DFT results

DFT (LDA) run on CrCu₃ (No. 225) (remark: not the ground state) finished: net spin moment = 0.8 Bohr magnetons per atom
PBEsol+DMFT run on bilayer nickelate La₃Ni₂O₆, under 8 GPa finished: largest persistent d-electron local moment in the paramagnet = 1.203 μ_B, largest instantaneous d-shell moment m_inst = 1.505 μ_B
DFT (r2SCAN) run on Cu₁₀Zn (No. 12) finished: colour parameter L* = 86, colour parameter a* = 2, colour coordinate b* = 10, CIELAB chroma C* = 10
r2SCAN+rVV10 run on CuInTeS (No. 9) (remark: without LO-TO splitting) finished: highest optical phonon frequency at Γ = 298 cm^-1
r2SCAN+rVV10 run on a-Si₀.₇₂Y₀.₂₈O₁.₅₉N₀.₁₈ (remark: a learned potential made the glass; this method failed its lab check; its conductivities tend to be low) finished: diffuson thermal conductivity (Allen-Feldman) at 300 K = 0.802 W/m·K, α(300 K) = 0.399 mm²/s
r2SCAN+rVV10 with HSE06 band edges run on SiC (110) [F-43m] on an AlP (110) substrate finished: valence band offset ΔEv (positive if lower in AlP) = -0.31 eV, conduction band offset ΔEc (positive if lower in AlP) = -0.35 eV
r2SCAN + spin-orbit coupling run on Zr₂MnIr₃ (No. 166) finished: orbital moment of Mn with magnetisation in the [0.50 1 −0.33] direction = 0.053 μ_B, orbital moment of Zr with magnetisation in the [0.50 1 0.45] direction = 0.000 μ_B, orbital moment of Mn with magnetisation in the [0.50 1 0.45] direction = 0.050 μ_B
r2SCAN+rVV10 run on Cu(001) on TiO2(001) (brookite structure) (remark: this method failed a lab check: a work of adhesion's change between two substrates) finished: work of separation = 1.13 J m-2, work of adhesion Wad (at most 2γ_metal) = 1.13 J m-2, contact angle θ = 116 °
DFT (r2SCAN) run on La3Rh8Pd (R-3m) finished: number of electrons in occupied 4d states per Pd atom = 9.2, band center ε_4d − EF of occupied Pd states = -3.11 eV
r2SCAN with HSE06 band edges run on parascandolaite (KMgF₃), S incorporated on the F sublattice (remark: further charges may be stable) finished: (0/−1) acceptor level above the valence band = 5.33 eV, (0/−1) acceptor level below the conduction band = 4.28 eV
r2SCAN+D3(BJ) run on TcCl₃ (No. 12), isolated sheet, 2-layer stack finished: cleaving energy = 0.3 J m-2
r2SCANh run on Ba2InTaO6 (Fm-3m), Ca substituting for Ba, 25% Ca finished: theoretical largest spacing between adjacent energy levels near the Fermi level = 5.605 eV, theoretical E_LUMO − E_HOMO = 5.605 eV